DFT results

Task: estimate the LDA result for tetragonal AgIn2PS2 in I-4m2.
Answer: lowest optical phonon frequency at Γ (imaginary shown as negative) 37.96 cm^-1

Q: What does HSE06 with spin-orbit coupling give for orthorhombic Rb2PdAs2 in Cmcm?
A: The calculated electronic band gap is 1.58 eV.

Task: estimate the r²SCAN+U result for tetragonal Na2FeF6 in I4/mmm.
Answer: m(Fe) 3.25 Bohr magnetons

Task: estimate the r²SCAN result for cubic Ca3PdN in Pm-3m.
Answer: reflectance at 450 nm 37 %, reflectance at 550 nm 39 %, reflectance at 633 nm 37 % and reflectance at 650 nm 35 %

Q: What does r²SCAN+rVV10 give for a film of Fm-3m Ag(111) on F-43m ZnS(111)A (remark: this method failed a lab check: work of separation)?
A: The interfacial work of separation is 0.896 J/m^2.

Q: What does rSCAN give for LuNbAl4 in F-43m?
A: The volume per atom is 17.3 Å^3/atom.

Q: What does r²SCAN give for BaMgAgGe2 in I-4m2?
A: The ε″ (interband, 3 eV) is 13 and the ε″ (interband, 5 eV) is 7.6.

Q: What does r²SCAN give for Zr on the Hf site complexed with C on the O site in monoclinic HfO2 in P21/c?
A: The lowest obtained energy ΔE_min at 3.84 Å defect spacing and charge -2, measured from the closest-pair configuration is 0.09 eV, the lowest obtained energy ΔE_min at 4.02 Å defect spacing and charge -2, measured from the closest-pair configuration is 0.10 eV, the lowest obtained energy ΔE_min at 4.24 Å defect spacing and charge -2, measured from the closest-pair configuration is 0.10 eV, the lowest obtained energy ΔE_min at 4.36 Å defect spacing and charge -2, measured from the closest-pair configuration is 0.10 eV, the lowest obtained energy ΔE_min at 4.45 Å defect spacing and charge -2, measured from the closest-pair configuration is 0.10 eV and the lowest obtained energy ΔE_min at 4.49 Å defect spacing and charge -2, measured from the closest-pair configuration is 0.10 eV.

Task: estimate the r²SCAN result for cubic AcPd4Cd in F-43m.
Answer: reflectance at 450 nm 59 %, reflectance at 550 nm 60 %, reflectance at 633 nm 57 % and reflectance at 650 nm 55 %

Task: estimate the r²SCAN+rVV10 result for CsGe2Cl5 in I4/mcm.
Answer: occupied Cl 3p band center relative to the valence band maximum -2.02 eV

Task: estimate the r²SCAN result for tetragonal AcRuSbO in P4/nmm.
Answer: calculated electronic band gap 0.00 eV

Q: What does r²SCAN shifted to the HSE06 gap give for orthorhombic ThH2Po in Pmmn?
A: The calculated blueshift of the absorption onset from the bandgap is 0.57 eV, the direct optical absorption onset E_onset at 10 μm⁻¹ is 2.17 eV, the α_direct at λ = 589 nm is 5.7 per μm and the ideal solar cell efficiency for a 0.5 μm thick absorber with direct absorption only is 19.5 %.

Q: What does r²SCAN give for monoclinic Sr3Au4Al2 in C2/m?
A: The Au–Al nearest-neighbor distance is 2.58 Å and the Sr–Au nearest-neighbor distance is 3.14 Å.

Task: estimate the AMSET without the carriers' screening of phonons (r²SCAN's bands fitted to HSE06's, with spin-orbit coupling) result for BaCaCd2Sn2P4 in R3m (temperature: 600, bands: hse06, carriers: holes, doping: 19).
Answer: Seebeck coefficient calculated with AMSET at 600 K and a hole concentration of 10¹⁹ cm⁻³ 356 uV/K, p-type PF_max (AMSET, 600 K) 14.7 μW/(cm K²), maximum p-type power factor along the best axis at 600 K from AMSET 20.7 μW/(cm K²), best-to-worst-axis S²σ ratio at 600 K from AMSET, at the hole concentration that maximises the best-axis S²σ 6.1 and peak p-type ZT at 600 K with an assumed lattice thermal conductivity 0.65

Task: estimate the LDA result for the (010) surface of RbAgH2Br4 in I222 (4.0 Å film).
Answer: calculated direct band gap 3.811 eV

Task: estimate the HSE06 result for monoclinic MnV4O12 in C2.
Answer: Λ50 at room temperature (phonon BTE, HSE06) 10.6 nm and 4ph share of the total scattering rate of heat-carrying phonons at room temperature (HSE06 phonon BTE) 29.5 %

Task: estimate the r²SCAN result for CaRh2O6 in P-31m.
Answer: EFG Vzz (Ca) -1.19 ×10²¹ V/m², asymmetry parameter of the electric field gradient at Ca 0.32, Ca quadrupolar coupling constant CQ (absolute value) 1.18 MHz, highest ν_NQR(Ca) 0.250 MHz, EFG Vzz (Rh) 1.29 ×10²¹ V/m² and asymmetry parameter of the electric field gradient at Rh 0.55

Q: What does r²SCAN give for Th3Au2Si4 in C2/m?
A: The Drude plasma energy ħΩ_p is 2.39 eV, the rms electron group velocity at EF is 4.24 ×10⁵ m/s, the electrical resistivity times electron MFP is 39.5 ×10⁻¹⁶ Ω m², the min. plasma freq. is 2.05 eV, the largest intraband plasma frequency is 2.89 eV and the ρ × λ (best axis) is 29.1 ×10⁻¹⁶ Ω m².

Q: What does HSE06+SOC give for conduction electrons in rock-salt CdS in Fm-3m?
A: The S (300 K, doping 1e+18 cm⁻³) is -405 uV/K, the S (300 K, doping 1e+19 cm⁻³) is -214 uV/K and the S (300 K, doping 1e+20 cm⁻³) is -68 uV/K.

Q: What does r²SCAN give for monoclinic Cs2Zn2SnTe4 in C2/m?
A: The lowest optical phonon frequency at Γ (imaginary shown as negative) is 40.11 cm^-1.

Task: estimate the r²SCAN+rVV10 result for K3BiPu3Se8 in R-3m.
Answer: calculated band-gap energy (incl. SOC) 0.00 eV

Task: estimate the r²SCAN+rVV10 result for Tl on the Pb site (7-fold site) in monoclinic CsK3Mg2Pb2 in Pm (12.5% Tl-doped).
Answer: calculated E_LUMO − E_HOMO 0.000 eV

Task: estimate the r²SCAN result for tetragonal Zr2Ta2Rh in I4/mmm.
Answer: reflectance at 450 nm 57 %, reflectance at 550 nm 56 %, reflectance at 633 nm 59 % and reflectance at 650 nm 60 %

Task: estimate the AM05 result for orthorhombic CsO2Cl in Cmcm.
Answer: volume per atom 24.5 Å^3/atom

Task: estimate the HSE06+SOC result for orthorhombic ordered SnSe0.5S0.5 in Pmn21.
Answer: intrinsic Seebeck coefficient at 600 K -218 uV/K and intrinsic Seebeck coefficient at 900 K -178 uV/K

Task: estimate the r²SCAN+SOC result for p-type conduction in ullmannite-type BiIrSe (remark: The undoped crystal's own electrons and holes change the coefficient by 10 μV/K or more up to 10¹⁸ per cm³ at 600 K and up to 10¹⁹ at 900 K, and the second set's often at heavier doping and lower temperature too. Those values hang on the gap, and on giving electrons and holes the same relaxation time. r2SCAN usually makes a gap too narrow. HSE06 gives these bands a gap of 1.00 eV).
Answer: S (300 K, doping 1e+18 cm⁻³) 527 uV/K, S (300 K, doping 1e+19 cm⁻³) 331 uV/K, S (300 K, doping 1e+20 cm⁻³) 153 uV/K and S (300 K, doping 1e+21 cm⁻³) 42 uV/K

Q: What does r²SCAN+SOC give for marcasite-type FeSe2 in Pnnm (remark: The undoped crystal's own electrons and holes change the coefficient by 10 μV/K or more up to 10¹⁸ per cm³ at 600 K and up to 10¹⁹ at 900 K, and the second set's often at heavier doping and lower temperature too. Those values hang on the gap, and on giving electrons and holes the same relaxation time. r2SCAN usually makes a gap too narrow)?
A: The Seebeck coefficient along a at zero doping and T = 600 K is 219 uV/K, the Seebeck coefficient along a at zero doping and T = 900 K is -16 uV/K, the Seebeck tensor component Sbb at 600 K without doping is -126 uV/K, the Seebeck tensor component Sbb at 900 K without doping is -154 uV/K, the undoped c-axis Seebeck coefficient at 600 K is 106 uV/K and the undoped c-axis Seebeck coefficient at 900 K is -21 uV/K.

Task: estimate the r²SCAN+SOC result for triclinic LiAgS4O14 in P-1.
Answer: energy separation of the spin-split valence bands 0.00 meV, spin-splitting parameter α of the valence band 0.00 eV Å, CB spin splitting 0.00 meV and spin-splitting coefficient α for conduction electrons 0.00 eV Å

Task: estimate the r²SCAN result for Zr2CoGe2 in C2/m.
Answer: EFG Vzz (Co) 4.71 ×10²¹ V/m², asymmetry parameter of the electric field gradient at Co 0.52, Co quadrupolar coupling constant CQ (absolute value) 47.8 MHz and highest ν_NQR(Co) 9.96 MHz

Q: What does r²SCAN give for ScIn2F6 in P-1?
A: The calculated electronic band gap is 0.00 eV.

Q: What does r²SCAN give for tetragonal Sr5PdAu2 in I4/mcm?
A: The D(EF) is 0.63 per eV per atom.

Task: estimate the r²SCAN+rVV10 result for triclinic C10H11NO4S in P-1.
Answer: EFG Vzz (N) -2.55 ×10²¹ V/m², asymmetry parameter of the electric field gradient at N 0.01, N quadrupolar coupling constant CQ (absolute value) 1.26 MHz, highest ν_NQR(N) 0.948 MHz, EFG Vzz (S) -27.7 ×10²¹ V/m² and asymmetry parameter of the electric field gradient at S 0.54